Computed values

crystal	symmetry	theory	result
Ti₈Mo₂Fe	C2/m, monoclinic	r2SCAN	principal component of the electric field gradient at the molybdenum site 4.60 ×10²¹ V/m²; electric field gradient asymmetry η at the molybdenum nucleus 0.61; size of the Mo NMR quadrupolar coupling CQ 2.45 MHz; highest nuclear quadrupole resonance frequency of molybdenum 0.690 MHz; principal component of the electric field gradient at the iron site 3.81 ×10²¹ V/m²; electric field gradient asymmetry η at the iron nucleus 0.61
Ba₃YScS₆	R3̄c, rhombohedral	r²SCAN+rVV10	principal component of the electric field gradient at the barium site 5.64 ×10²¹ V/m²; electric field gradient asymmetry η at the barium nucleus 0.01; size of the Ba NMR quadrupolar coupling CQ 32.2 MHz; highest nuclear quadrupole resonance frequency of barium 16.1 MHz; principal component of the electric field gradient at the yttrium site -8.88 ×10²¹ V/m²; electric field gradient asymmetry η at the yttrium nucleus 0.00
BaAg6Sb2	P4/mmm	r2SCAN	principal component of the electric field gradient at the barium site 1.39 ×10²¹ V/m²; electric field gradient asymmetry η at the barium nucleus 0.00; size of the Ba NMR quadrupolar coupling CQ 7.94 MHz; highest nuclear quadrupole resonance frequency of barium 3.97 MHz; principal component of the electric field gradient at the antimony site 25.1 ×10²¹ V/m²; electric field gradient asymmetry η at the antimony nucleus 0.00
Hf₃RuCu₂	P4/mmm, tetragonal	r2SCAN	principal component of the electric field gradient at the ruthenium site -0.74 ×10²¹ V/m²; electric field gradient asymmetry η at the ruthenium nucleus 0.00; size of the Ru NMR quadrupolar coupling CQ 8.26 MHz; highest nuclear quadrupole resonance frequency of ruthenium 2.48 MHz; principal component of the electric field gradient at the copper site 1.20 ×10²¹ V/m²; electric field gradient asymmetry η at the copper nucleus 0.00
ordered Sr₀.₅Ca₀.₅Au	Amm2, orthorhombic	r2SCAN	principal component of the electric field gradient at the strontium site -0.76 ×10²¹ V/m²; electric field gradient asymmetry η at the strontium nucleus 0.55; size of the Sr NMR quadrupolar coupling CQ 5.61 MHz; highest nuclear quadrupole resonance frequency of strontium 0.912 MHz; principal component of the electric field gradient at the calcium site 0.68 ×10²¹ V/m²; electric field gradient asymmetry η at the calcium nucleus 0.64
Ti₂MnNiPt₂Ga₂	P4̄m2, tetragonal	r2SCAN	principal component of the electric field gradient at the titanium site -1.53 ×10²¹ V/m²; size of the Ti NMR quadrupolar coupling CQ 9.15 MHz; highest nuclear quadrupole resonance frequency of titanium 1.96 MHz; principal component of the electric field gradient at the manganese site 0.96 ×10²¹ V/m²
MgPtGe₂	Cmcm, orthorhombic	r2SCAN	principal component of the electric field gradient at the magnesium site 2.32 ×10²¹ V/m²; electric field gradient asymmetry η at the magnesium nucleus 0.98; size of the Mg NMR quadrupolar coupling CQ 11.1 MHz; highest nuclear quadrupole resonance frequency of magnesium 2.96 MHz; principal component of the electric field gradient at the germanium site 4.99 ×10²¹ V/m²; electric field gradient asymmetry η at the germanium nucleus 0.12
ordered CaGa₃.₅Al₀.₅	P4̄m2, tetragonal	r2SCAN	principal component of the electric field gradient at the calcium site 0.82 ×10²¹ V/m²; electric field gradient asymmetry η at the calcium nucleus 0.31; size of the Ca NMR quadrupolar coupling CQ 0.805 MHz; highest nuclear quadrupole resonance frequency of calcium 0.171 MHz; principal component of the electric field gradient at the aluminum site -1.88 ×10²¹ V/m²; electric field gradient asymmetry η at the aluminum nucleus 0.00